Simulation summary

formula; symmetry; case; theory; result
AgAsTeO₆; P3̄1c; calculated at 600 K; r²SCAN; "median speed (heat carriers along the worst direction) 1.5 km/s; median lifetime (heat carriers along the worst direction) 2.9 ps"
ZrMgN₂; Pnma; calculated at 300 K; r²SCAN; "median speed (heat carriers along the best direction) 3.9 km/s; median lifetime (heat carriers along the best direction) 23 ps"
BaBiO(BO3); Pnma; at 300 K; r²SCAN; "median speed (heat carriers along the best direction) 1.6 km/s; median lifetime (heat carriers along the best direction) 8.2 ps"
MgGeTeO₆; P3̄1c; calculated at 600 K; r²SCAN; "median speed (heat carriers along the worst direction) 2.1 km/s; median lifetime (heat carriers along the worst direction) 5.5 ps"
Mn3PtS8; R-3m; at 300 K; r²SCAN+rVV10; "median speed (heat carriers along the worst direction) 1.6 km/s; median lifetime (heat carriers along the worst direction) 61 ps"
Pb₂BaBrF₅; P4/nmm; calculated at 300 K; r²SCAN; "median speed (heat carriers along the best direction) 1.3 km/s; median lifetime (heat carriers along the best direction) 4.1 ps"
ErO₂H₂Cl; P2₁/m; calculated at 300 K; r²SCAN+rVV10; "median speed (heat carriers along the worst direction) 1.7 km/s; median lifetime (heat carriers along the worst direction) 20 ps"
YLaO₂Te; I4mm; calculated at 300 K; r²SCAN; "median speed (heat carriers along the best direction) 2.0 km/s; median lifetime (heat carriers along the best direction) 4.6 ps"
RbBe₂BO₃F₂; R3̄c; calculated at 300 K; r²SCAN; "median speed (heat carriers along the best direction) 3.1 km/s; median lifetime (heat carriers along the best direction) 1.2 ps"
NbFeS₅; P2₁/m; calculated at 300 K; r²SCAN+rVV10; "median speed (heat carriers along the best direction) 2.1 km/s; median lifetime (heat carriers along the best direction) 8.6 ps"
Mn₃CdBr₈; R3̄m; calculated at 300 K; r²SCAN+U+rVV10; "median speed (heat carriers along the worst direction) 1.1 km/s; median lifetime (heat carriers along the worst direction) 25 ps"
LaI3; Cmcm; at 600 K; r²SCAN+rVV10; "median speed (heat carriers along the worst direction) 0.89 km/s; median lifetime (heat carriers along the worst direction) 13 ps"